Computed values

HoSI (Pmmn) by r²SCAN+rVV10 => center-to-center distance between adjacent layers in the bulk 9.13 Å, minimum interlayer atom–atom distance 4.22 Å
InTe3 (Cmcm, No. 63) by r²SCAN+rVV10 => center-to-center distance between adjacent layers in the bulk 12.81 Å, minimum interlayer atom–atom distance 4.06 Å
Hf2GaTe (Cmcm) by r²SCAN+rVV10 => center-to-center distance between adjacent layers in the bulk 12.27 Å, minimum interlayer atom–atom distance 3.95 Å